{"compound": "C10H2Ag4O8", "space_group": "P21/c", "method": "r2SCAN+rVV10", "K0 [GPa]": 42}
{"compound": "GaAlO2", "space_group": "R-3m", "system": "electrons", "method": "HSE06 + spin-orbit coupling", "thermoelectric power at 600 K and a carrier density of 1e+18 cm⁻³ [uV/K]": 94, "thermoelectric power at 600 K and a carrier density of 1e+19 cm⁻³ [uV/K]": 49, "thermoelectric power at 600 K and a carrier density of 1e+20 cm⁻³ [uV/K]": -188, "thermoelectric power at 600 K and a carrier density of 1e+21 cm⁻³ [uV/K]": -76}
{"compound": "MgCu2-type lanthanum dialuminide", "method": "DFT (LDA)", "enthalpy of formation [eV atom⁻¹]": -0.5, "measured": "formation enthalpy -150.7 kJ/mol, or -0.5206 eV/atom"}
{"compound": "CaBiPO6", "space_group": "P312", "method": "DFT-HSE06", "computed bandgap [eV]": 3.3}
{"compound": "Pb3GeO5", "space_group": "P21", "system": "F on O's site, site 2a at 0.12 0.69 0.89", "method": "r2SCAN with HSE06 band edges", "charge-state transition level (+1/-1) referenced to the VBM [eV]": 2.84, "charge-state transition level (+1/-1) under the CBM [eV]": 0.46}
{"compound": "CsK2GaBi2", "space_group": "Ibam", "method": "r2SCAN+rVV10", "Ga–Bi nearest-neighbor distance [Å]": 2.84, "K–Bi nearest-neighbor distance [Å]": 3.46, "first-neighbor distance r(Cs–Cs) [Å]": 3.75}
{"compound": "W3MoTe2Se6", "space_group": "P3m1", "method": "DFT-HSE06", "computed smallest direct band-gap energy Eg,dir [eV]": 0.90, "computed energy gap including spin-orbit interaction [eV]": 0.60, "computed SOC-corrected minimum direct gap [eV]": 0.60}
{"compound": "TaPtSi", "space_group": "Pnma", "method": "DFT-r2SCAN", "N(EF) including spin-orbit coupling [per eV per atom]": 0.48, "binding energy per atom relative to free atoms (SOC included) [eV atom⁻¹]": 6.51}